Simulation summary

LDA gives S3 Se1 V1 Zr1 [P3m1] (remark: another spin order may be lower) a magnetic moment of 0.97 μB per formula unit.
HSE06 gives As2 Ru2 Zn1 [P-4c2] a total magnetic moment of 0.00 μB/formula unit.